compound, symmetry, system, theory, result
Ag2SO3, P21/c, electrons, r²SCAN + spin-orbit coupling, peak τ-scaled power factor σS²/τ at 300 K 14 ×10¹⁰ W/(m K² s); peak τ-scaled power factor σS²/τ at 600 K 26 ×10¹⁰ W/(m K² s); peak τ-scaled power factor σS²/τ at 900 K 32 ×10¹⁰ W/(m K² s)
Rb2InBr4Cl, I4mm, -, CAM-B3LYP, calculated VBM–CBM gap 6.54 eV